First-principles data

* Sc6NiRh2 (space group Fmmm, No. 69): DFT (r2SCAN) E_hull 67 meV atom⁻¹, cohesive energy 4.95 eV atom⁻¹, total density of states (TDOS) at EF 0.72 per eV per atom, bare electronic specific heat coefficient γ 15.30 mJ/(mol K²), ρ_calc 5.14 g/cm^3
* YFe (space group P6_3/mmc, No. 194): r2SCAN+rVV10 E_hull 161 meV atom⁻¹, cohesive energy 4.48 eV atom⁻¹, total density of states (TDOS) at EF 0.79 per eV per atom, bare electronic specific heat coefficient γ 3.72 mJ/(mol K²), ρ_calc 5.24 g/cm^3